CuLiNaBr3 in No. 11 by r2SCAN meta-GGA → electron effective mass 0.43 m_0
(101) SO2Cl2 surface in No. 43 by r²SCAN+rVV10 (remark: may be polar) → surface energy per unit area 0.19 J m⁻²